Computed values

crystal & symmetry & theory & computed band gap [eV] \\
\hline
Ag2HgSiSe3S & Cm & G0W0 with spin-orbit coupling & 1.28 \\
CaCu2Ga2 & I4/mmm & r2SCAN & 0.00 \\
Y2Co2Sn & C2/c & HSE06 & 0.00 \\
Na2Au2P2S6 & C2 & HSE06 & 2.72 \\